First-principles data

- Y5Co2Ge (I4/mcm): r2SCAN cell volume (32 atoms) 761.0 Å³, volume per atom 23.78 Å³
- LaZr2F11 (Ibam, No. 72): PBE0 cell volume (Z = 4) 883.1 Å³
- FeSi-type PtAl: rev-vdW-DF2 cell volume 117.4 Å³, number of atoms in the cell 8
- AuCrSeS (R3m): r2SCAN cell volume (hexagonal axes) 249.8 Å³, number of formula units Z 3
- Ti4Cd3ZnB7 (P-3m1): r2SCAN cell volume (Z = 4) 715.2 Å³
- BaLi9Co2 (P6/mmm, No. 191): PBEsol cell volume 220.7 Å³, number of atoms in the cell 12, volume per atom 18.39 Å³
- Sr7Ca3 (P-1, No. 2): PET-MAD-S 1.6 (machine-learned potential) cell volume 524.8 Å³, number of formula units Z 1, volume per atom 52.48 Å³
- TlBaLaSc2Se2S4 (Cc, No. 9): r2SCAN cell volume 1133 Å³, number of formula units Z 4